{"formula": "CaAlO(BO3)", "sg": "Ccc2", "case": "(0 1 0) slab, top layer O, then Ca, from the bulk band edges", "xc": "r²SCAN", "surface ionization energy [eV]": 6.6}
{"formula": "Ag2S2O7(1 0 0) slab", "sg": "P-1", "case": "top layer O, then O, O and 2 Ag, from the bulk band edges", "xc": "HSE", "surface ionization energy [eV]": 7.9}
{"formula": "Cs3(HSeO4)(SeO4)", "sg": "P21/m", "case": "(0 0 1) slab, top layer O, then Cs, from the bulk band edges", "xc": "HSE", "surface ionization energy [eV]": 7.1}
{"formula": "Tl2HfSe3(0 0 1) slab", "sg": "P21/m", "case": "top layer half a plane of Tl, then Se, from the bulk band edges", "xc": "HSE", "surface ionization energy [eV]": 4.0}
{"formula": "Fe10O11(0 1 0) slab", "sg": "P-1", "case": "top layer O, then Fe and O, from the bulk band edges", "xc": "r2SCAN+U", "surface ionization energy [eV]": 4.7}
{"formula": "HP2-SiS2(1 0 0) slab", "case": "top layer half a plane of Si, then 0.5 S (out of 2 S), 1.5 S (out of 2 S), half a plane of Si and S, from the bulk band edges", "xc": "r²SCAN", "surface ionization energy [eV]": 6.6}
{"formula": "Sr7GeN6(1 0 0) slab", "sg": "Pbcn", "case": "top layer Sr, then Sr and N, from the bulk band edges", "xc": "r²SCAN", "surface ionization energy [eV]": 2.0}
{"formula": "LaZnPO(1 0 2) slab", "sg": "P4/nmm", "case": "top layer ZnO, then P, from the bulk band edges", "xc": "r²SCAN", "surface ionization energy [eV]": 4.0}
{"formula": "Ca5(AsO4)3F", "sg": "P-1", "case": "(101) surface, ending in half a plane of O over Ca, half a plane of O and O, from the bulk band edges", "xc": "HSE", "surface ionization energy [eV]": 7.6}
{"formula": "YAgOSe(11-20) slab", "sg": "R-3m", "case": "3.9 Å slab", "xc": "r2SCAN+rVV10", "surface ionization energy [eV]": 5.4}
{"formula": "ZnGa2TeS3(0 0 1) slab", "sg": "P1", "case": "top layer half a plane of Ga, then 2 S, from the bulk band edges", "xc": "r²SCAN", "surface ionization energy [eV]": 6.5}
{"formula": "CsGaTe2(1 1 -1) slab", "sg": "C2/c", "case": "top layer Cs, then Te and Cs2Te2, from the bulk band edges", "xc": "r2SCAN+rVV10", "surface ionization energy [eV]": 4.6}
{"formula": "C7HN(0 1 0) slab", "sg": "Pnma", "xc": "r²SCAN", "surface ionization energy [eV]": 4.8}
{"formula": "B20 OsSi(1 1 1) slab", "case": "top layer Si, then 3 Os, from the bulk band edges", "xc": "r²SCAN", "surface ionization energy [eV]": 5.3}
{"formula": "Te2As2S", "case": "2D slab, bilayer, 0° twist, Te atop As", "xc": "r2SCAN+D3(BJ)", "ionization potential [eV]": 4.9}
{"formula": "spinel MgSc2Se4", "sg": "Fd-3m", "case": "(100) surface, ending in half a plane of Mg over 2 Se, from the bulk band edges", "xc": "HSE", "surface ionization energy [eV]": 6.1}